Simulation summary

We ran r²SCAN+rVV10 on tetragonal Cs₃Pb₂I₅Cl₂ (#139) and found that its E_form is -1.4 eV per atom.